DFT results

- Cl13Li5Pb2 (space group No. 2), gap: HSE06, wavelength: 589, thickness: 500: r2SCAN with spin-orbit coupling, by independent particles and with the shift to HSE06's gap, at 589 nm refractive index n at 589 nm with SOC (below the direct band gap) 2.07, optical birefringence at λ = 589 nm (spin-orbit interaction included, provided ħω is below the direct bandgap) 0.096